YSi3 (I4/mmm), In incorporated on the Si sublattice (site 2 of 2), sublattice concentration 1/24 / AM05 / average DOS within approximately ±0.4 eV of the Fermi level: 0.370 states/eV per atom
La3MgAlS7 (P63), electrons as charge carriers / r2SCAN+SOC / thermopower S with 1e+18 carriers/cm³ at room temperature: -546 μV K⁻¹ / thermopower S with 1e+19 carriers/cm³ at room temperature: -349 μV K⁻¹ / thermopower S with 1e+20 carriers/cm³ at room temperature: -163 μV K⁻¹ / thermopower S with 1e+21 carriers/cm³ at room temperature: -21 μV K⁻¹